Calculated properties

We ran r²SCAN on tetragonal Ca2 Cu1 Pd3 Si4 (P-4m2) and found that its absolute value of eQV_zz/h at the copper nucleus is 4.19 MHz and its highest ν_NQR(Cu) is 2.10 MHz. When vanadium replacing magnesium in trigonal In2 Mg2 Se5 (P-3m1) (in the growth that favours it most) is calculated with r²SCAN+rVV10 with HSE06 band edges, the defect formation energy at mid-gap is -0.08 eV. When monoclinic Ga2 Pd3 Pt2 (C2/m) is calculated with r²SCAN (remark: metallic, and in good metals electrons carry most of the heat), the K/μ is 5.16, the longitudinal speed of sound is 4.06 km/s, the transverse wave speed c_T is 1.60 km/s, the average acoustic velocity is 1.81 km/s, the Debye temperature θ_D is 219 K and the theoretical minimum κ_L is 0.67 W/(m·K). When monoclinic Hg1 Pb2 Sn1 Te4 (P2/m) is calculated with r²SCAN, the unit-cell parameter a is 7.810 angstrom, the lattice constant b is 4.506 angstrom, the length of lattice vector c is 7.866 angstrom, the density ρ is 7.941 g/cm3, the mean NN distance is 3.154 angstrom and the angle between the a and c axes of the conventional cell is 110.0 degrees. When hexagonal Ni1 Pb1 Sc1 (P-62m) is calculated with r²SCAN, the main component V_zz of the EFG tensor at Sc is -1.25 ×10²¹ V/m², the Sc quadrupolar asymmetry parameter η_Q is 0.17, the absolute value of eQV_zz/h at the scandium nucleus is 6.66 MHz, the highest ν_NQR(Sc) is 1.42 MHz, the main component V_zz of the EFG tensor at Pb is -21.6 ×10²¹ V/m² and the Pb quadrupolar asymmetry parameter η_Q is 0.98. We ran HSE06 on cubic Br6 Cs2 Rh1 Tl1 (Fm-3m) and found that its calculated min. direct gap is 2.08 eV, its calculated E_gap with SO coupling is 1.87 eV and its calculated direct band gap with SOC is 1.87 eV. We ran r²SCAN on tetragonal Cd1 Lu1 Sn1 (I4/mmm) and found that its plasma frequency ω_p is 4.01 eV, its square root of the mean-square Fermi velocity is 7.87 ×10⁵ m/s, its resistivity–mean free path product (ρλ) is 24.7 ×10⁻¹⁶ Ω m², its min. plasma freq. is 2.78 eV, its maximum plasma energy ħω_p is 4.50 eV and its resistivity × MFP along the best axis is 19.7 ×10⁻¹⁶ Ω m². When delafossite CuScO2 (R-3m) is calculated with r²SCAN, the energy above the hull (EAH) is 12 meV/atom, the cohesion energy is 5.99 eV per atom and the density ρ is 4.59 g/cm3. We ran r²SCAN on a rhombohedral La3 Pt4(11-20) slab (R-3) (Pt termination above La) and found that its workfunction is 3.13 eV. When monoclinic C2 N4 O4 S3 (C2/c) is calculated with PET-OMAD-S+D3(BJ) (machine-learned potential), the lowest optical phonon frequency at Γ (imaginary shown as negative) is 37.67 cm-1. When the C2/c MgGeO3(010)/Cmcm InVO4(001) interface is calculated with r²SCAN+rVV10 with HSE06 band edges, the valence band offset of MgGeO3 with respect to InVO4 is 0.93 eV and the conduction band offset of MgGeO3 with respect to InVO4 is 0.87 eV. When tetragonal scheelite lutetium orthoniobate is calculated with BEEF-vdW, the E_form is -3.21 eV per atom.